First-principles data

| Formula | Space group | Functional | Result |
|---|---|---|---|
| Zn₃HgTeSe₃ | R3m, #160 | r²SCAN+rVV10 | unit cell volume (hexagonal axes) 607.7 Å³; number of formula units Z 3 |
| sodium yttrium pyrophosphate (NaYP₂O₇) | P2₁, #4 | r2SCAN | volume of the unit cell (22 atoms) 306.7 Å³; volume per atom 13.94 Å³ |